formula, symmetry, functional, "ωp,intra [eV]"
Pd13Ge2, P-1, "r²SCAN, from the optical spectrum", 3.81